GeSi2 (space group Cm)
functional: PBEsol
volume of the unit cell (24 atoms): 500.3 Å³
volume per atom: 20.84 Å³

Ge3N4 (space group P31c)
functional: PBEsol
volume of the unit cell (Z = 4): 349.1 Å³

Au2SrO4 (space group I4_1/a)
functional: r²SCAN+U
volume of the unit cell: 393.1 Å³
number of atoms in the cell: 28

BaPbO3 (space group Imma)
functional: r2SCAN
volume of the unit cell: 315.8 Å³
number of formula units Z: 4
volume per atom: 15.79 Å³

CaSrHf2O6 (space group P4/mmm)
functional: PBEsol
volume of the unit cell (10 atoms): 135.7 Å³

ScMoSnN (space group P63mc)
functional: PBEsol
volume of the unit cell: 121.2 Å³
number of formula units Z: 2

AlIn2Sb3 (space group Imm2)
functional: PBEsol
volume of the unit cell: 390.7 Å³
number of atoms in the cell: 12

Ag2Au2SnPbO4 (space group C2)
functional: PBEsol
volume of the unit cell: 334.5 Å³
number of atoms in the cell: 20